Simulation summary

a dielectric-dependent hybrid+SOC predicts that KTa$_{0.75}$Nb$_{0.25}$O$_{3}$/LaAl$_{0.25}$In$_{0.75}$O$_{3}$, strained to LaAl$_{0.25}$In$_{0.75}$O$_{3}$ (001) has a valence-band offset (KTa$_{0.75}$Nb$_{0.25}$O$_{3}$ minus LaAl$_{0.25}$In$_{0.75}$O$_{3}$) of 0.011 eV, a computed E$_{g}$(KTa$_{0.75}$Nb$_{0.25}$O$_{3}$) of 3.341 eV and a computed E$_{g}$(LaAl$_{0.25}$In$_{0.75}$O$_{3}$) of 5.284 eV.
a dielectric-dependent hybrid+SOC gives PbSnO$_{3}$/K$_{0.5}$Na$_{0.5}$TaO$_{3}$, strained to PbSn$_{0.25}$Ti$_{0.75}$O$_{3}$ (001) a valence-band offset (PbSnO$_{3}$ minus K$_{0.5}$Na$_{0.5}$TaO$_{3}$) of 0.606 eV, a computed E$_{g}$(PbSnO$_{3}$) of 3.204 eV and a computed E$_{g}$(K$_{0.5}$Na$_{0.5}$TaO$_{3}$) of 3.901 eV.